{"formula": "Ca4PdAu2", "sg": "R-3m", "xc": "r²SCAN", "Ca 3d partial density of states at the Fermi level per eV per Ca atom": 0.63, "Pd 4d partial density of states at the Fermi level per eV per Pd atom": 0.056, "Au 5d partial density of states at the Fermi level per eV per Au atom": 0.034}
{"formula": "Nb₂Fe₃Ir", "sg": "P6₃/mmc", "xc": "r²SCAN", "Nb 4d partial density of states at the Fermi level per eV per Nb atom": 1.22, "Fe 3d partial density of states at the Fermi level per eV per Fe atom": 0.57, "Ir 5d partial density of states at the Fermi level per eV per Ir atom": 0.52}
{"formula": "BaMgCuGa", "sg": "R3m", "xc": "r²SCAN", "Ba 5d partial density of states at the Fermi level per eV per Ba atom": 0.93, "Cu 3d partial density of states at the Fermi level per eV per Cu atom": 0.070, "Ga 4s partial density of states at the Fermi level per eV per Ga atom": 0.018, "Ga 4p partial density of states at the Fermi level per eV per Ga atom": 0.46}
{"formula": "Sr₂AgIn₃Ga₄", "sg": "P-4m2", "xc": "r²SCAN", "Sr 4d partial density of states at the Fermi level per eV per Sr atom": 0.28, "Ag 4d partial density of states at the Fermi level per eV per Ag atom": 0.069, "In 5s partial density of states at the Fermi level per eV per In atom": 0.017, "In 5p partial density of states at the Fermi level per eV per In atom": 0.20, "Ga 4s partial density of states at the Fermi level per eV per Ga atom": 0.050, "Ga 4p partial density of states at the Fermi level per eV per Ga atom": 0.33}
{"formula": "ZrCo₆Si₄", "sg": "P-6m2", "xc": "r²SCAN", "Zr 4d partial density of states at the Fermi level per eV per Zr atom": 0.45, "Co 3d partial density of states at the Fermi level per eV per Co atom": 0.59, "Si 3p partial density of states at the Fermi level per eV per Si atom": 0.14}
{"formula": "La₈RhSb₂", "sg": "C2/m", "xc": "r²SCAN", "La 5d partial density of states at the Fermi level per eV per La atom": 0.81, "La 4f partial density of states at the Fermi level per eV per La atom": 0.077, "Rh 4d partial density of states at the Fermi level per eV per Rh atom": 0.11, "Sb 5s partial density of states at the Fermi level per eV per Sb atom": 0.012, "Sb 5p partial density of states at the Fermi level per eV per Sb atom": 0.095}
{"formula": "Zr₂MoFe₃", "sg": "R-3m", "xc": "r²SCAN", "Zr 4d partial density of states at the Fermi level per eV per Zr atom": 0.86, "Mo 4d partial density of states at the Fermi level per eV per Mo atom": 0.63, "Fe 3d partial density of states at the Fermi level per eV per Fe atom": 0.49}
{"formula": "BaNiZn₄", "sg": "Immm", "xc": "r²SCAN", "Ba 5d partial density of states at the Fermi level per eV per Ba atom": 0.80, "Ni 3d partial density of states at the Fermi level per eV per Ni atom": 0.44, "Zn 3d partial density of states at the Fermi level per eV per Zn atom": 0.006}
{"formula": "YCo₂GeN", "sg": "Cmcm", "xc": "r²SCAN", "Y 4d partial density of states at the Fermi level per eV per Y atom": 0.22, "Co 3d partial density of states at the Fermi level per eV per Co atom": 0.81, "Ge 4s partial density of states at the Fermi level per eV per Ge atom": 0.026, "Ge 4p partial density of states at the Fermi level per eV per Ge atom": 0.17, "N 2p partial density of states at the Fermi level per eV per N atom": 0.20}
{"formula": "Nb₅N₆", "sg": "P6₃/mcm", "xc": "r²SCAN", "Nb 4d partial density of states at the Fermi level per eV per Nb atom": 0.69, "N 2p partial density of states at the Fermi level per eV per N atom": 0.15}
{"formula": "Sc₂HfCu₄Ge₄", "sg": "Immm", "xc": "r²SCAN", "Sc 3d partial density of states at the Fermi level per eV per Sc atom": 0.44, "Hf 5d partial density of states at the Fermi level per eV per Hf atom": 0.66, "Cu 3d partial density of states at the Fermi level per eV per Cu atom": 0.072, "Ge 4s partial density of states at the Fermi level per eV per Ge atom": 0.013, "Ge 4p partial density of states at the Fermi level per eV per Ge atom": 0.16}
{"formula": "Sr₂NiCuAl₄", "sg": "Amm2", "xc": "r²SCAN", "Sr 4d partial density of states at the Fermi level per eV per Sr atom": 0.53, "Ni 3d partial density of states at the Fermi level per eV per Ni atom": 0.37, "Cu 3d partial density of states at the Fermi level per eV per Cu atom": 0.076, "Al 3p partial density of states at the Fermi level per eV per Al atom": 0.41}